First-principles data

## Gd2O3 (space group Ia-3)
BLYP results
spin contribution to the Gd magnetic moment: 6.80 μ_B